Ga4NAs3 (R3m) by GGA-PBE -> unit cell volume (hexagonal axes, Z = 3) 497.0 Å³
Ga2Al3P3Sb2 (R3m) by r²SCAN -> unit cell volume (hexagonal axes) 711.6 Å³, number of formula units Z 3
CdSnN2 (Pna2_1, orthorhombic) by r2SCAN+rVV10 -> unit cell volume 247.4 Å³, number of atoms in the cell 16, volume per atom 15.46 Å³
TaIr (P4/nmm) by PET-OMat-S (machine-learned potential) -> volume of the unit cell (Z = 2) 67.02 Å³
VRuNiSi3 (R3m, rhombohedral) by PET-OMat-S (machine-learned potential) -> conventional cell volume (hexagonal axes, Z = 3) 259.3 Å³
B4NP2As (Amm2, orthorhombic) by AM05 -> volume of the conventional unit cell 170.0 Å³, number of atoms in the cell 16, volume per atom 10.63 Å³
Cd5ZnO6 (P-6m2) by r²SCAN -> unit cell volume 179.0 Å³, number of atoms in the cell 12
Ti5Ga3 (Cmmm, orthorhombic) by r2SCAN+SOC -> volume of the conventional unit cell (16 atoms) 253.7 Å³, volume per atom 15.86 Å³
YFePt2 (P6_3/mmc, hexagonal) by r²SCAN -> unit-cell volume (8 atoms) 149.0 Å³, volume per atom 18.62 Å³
PdIn6Sn2 (Amm2, orthorhombic) by r2SCAN+rVV10 -> unit cell volume (Z = 2) 439.6 Å³, volume per atom 24.42 Å³
RhSnS (Pbca, orthorhombic) by r²SCAN -> volume of the conventional unit cell 445.4 Å³, number of atoms in the cell 24, volume per atom 18.56 Å³
PbSi3C4 (Amm2) by GGA-PBEsol -> volume of the conventional unit cell (Z = 2) 192.8 Å³, volume per atom 12.05 Å³